We ran DFT-r2SCAN on OsCuLi₄O₆ (C2, monoclinic) and found that its energy above the hull (EAH) is 16 meV/atom, its atomisation energy per atom is 4.59 eV/atom, its crystal density is 5.92 g/cm^3 and its formation enthalpy with spin-orbit coupling is -1.645 eV/atom.